DFT results

optB88-vdW predicts that In3AlP2Sb2 (Pm) has a density of states within about 0.4 eV of the Fermi level of 0.029 states/eV per atom.

DFT-PBEsol gives a neutral Zn interstitial in Ba2CaCu2ZnO6 (P4/mmm) (48-atom cell) a density of states within about 0.4 eV of the Fermi level of 0.125 states/eV per atom.

DFT (r2SCAN) gives Mo2WPt6Cu3 (Cmmm, No. 65) (-2% (001) biaxial strain) a density of states within about 0.4 eV of the Fermi level of 0.527 states/eV per atom, an energy relative to the unstrained cell of 13.22 meV/atom and a mean in-plane stress, positive in tension of -7.804 GPa.

DFT-PBEsol gives a neutral Zr vacancy in Sc2ZrAl6 (P6/mmm) (54-atom cell) a density of states within about 0.4 eV of the Fermi level of 0.393 states/eV per atom.

DFT-PBEsol gives VW4Ge3 (I4/mcm, No. 140) a density of states within about 0.4 eV of the Fermi level of 0.540 states/eV per atom.

rev-vdW-DF2 predicts that the Hf_Ca defect in CaZnIn5 (P4/mmm, No. 123) (1 out of 4) has a density of states within about 0.4 eV of the Fermi level of 0.409 states/eV per atom.

MN12-SX predicts that Hf2CuPd (P4mm, No. 99) ((1+1) SL) has a density of states within about 0.4 eV of the Fermi level of 0.402 states/eV per atom.

HSE12s gives the Cu_P⁰ defect in SrCuP (P-6m2, No. 187) (24-site supercell) a density of states within about 0.4 eV of the Fermi level of 0.281 states/eV per atom.

DFT-PBEsol gives Pt9Al2Ga (P-3m1, No. 164) a density of states within about 0.4 eV of the Fermi level of 0.579 states/eV per atom, a shear modulus (Hill average) of 103.0 GPa, a Young's modulus (Hill average) of 271.9 GPa, a highest zone-centre vibration of the computed cell of 245.1 cm⁻¹, an energy of mixing from Pt3Al and Pt3Ga in the Pm-3m structure of 0.408 meV/atom and a Poisson's ratio (Hill average) of 0.320.

optB88-vdW gives the In_Pb defect in PbSi3 (P-4m2, No. 115) (1 out of 8) a density of states within about 0.4 eV of the Fermi level of 0.194 states/eV per atom.

OFR2 predicts that Nb2Pt2Se5Te3 (P3m1, No. 156) (remark: doubtful: the average over energy may be far from the value at the Fermi level itself, and can even change the other way) has a density of states within about 0.4 eV of the Fermi level of 0.512 states/eV per atom.

hybrid DFT (HSE06) predicts that FeCo4Pt6Mn (Pmm2, No. 25) (remark: doubtful: it relaxed to a cell whose proportions differ from the given one's by over 8%) has a density of states within about 0.4 eV of the Fermi level of 0.270 states/eV per atom, a spin polarisation near the Fermi level of -25.45 % and a largest spin moment on one atom of 4.355 μB.

DFT-PBEsol gives the He_i⁰ defect in ZrTaMo14 (Cmmm, No. 65) (32-site supercell) a density of states within about 0.4 eV of the Fermi level of 0.576 states/eV per atom.

r2SCAN+SOC predicts that VRh2Sn (I4/mmm, No. 139) has a density of states within about 0.4 eV of the Fermi level of 0.685 states/eV per atom, a largest spin moment on one atom of 1.709 μB and a largest orbital moment on one atom, in size of 0.012 μB.

SOGGA11 gives Pd9AgZn2 (P4/mmm, No. 123) a density of states within about 0.4 eV of the Fermi level of 0.878 states/eV per atom.

DFT (LDA) gives Ti5ZnAl2 (C2/m) a density of states within about 0.4 eV of the Fermi level of 1.000 states/eV per atom.